Calculated properties

[isotropic Eliashberg theory in r2SCAN] yttrium dicarbide (YC2) [C2/m]: isotropic Eliashberg T_c (r2SCAN) = 0.0 K; vs lab value: YC2 (CaC2 type (C11a), body-centred tetragonal, I4/mmm): superconducting temperature 3.88 K (polycrystal, arc-melted, magnetic susceptibility)
[isotropic Eliashberg theory in r2SCAN] Rh3BiH [Pm-3m]: isotropic Eliashberg T_c (r2SCAN) = 0.6 K